Computed values

Crystal	Symmetry	Theory	Convex hull distance ΔE_hull [meV atom⁻¹]	Atomisation energy per atom [eV atom⁻¹]	DOS(EF) [per eV per atom]	γ_bare [mJ/(mol K²)]	Crystal density [g cm⁻³]	Spin-orbit-corrected formation energy per atom [eV atom⁻¹]
Ti2VIr	P4/mmm, tetragonal	r2SCAN	80	5.88	0.68	6.36	9.36	-0.584